Computed values

When n-type carriers in As$_{2}$Mg$_{2}$Sr (#164) is calculated with r2SCAN with spin–orbit coupling, the Seebeck coefficient at room temperature and a carrier concentration of 1e+18 cm⁻³ is -536 μV/K, the Seebeck coefficient at room temperature and a carrier concentration of 1e+19 cm⁻³ is -339 μV/K, the Seebeck coefficient at room temperature and a carrier concentration of 1e+20 cm⁻³ is -155 μV/K and the Seebeck coefficient at room temperature and a carrier concentration of 1e+21 cm⁻³ is -38 μV/K.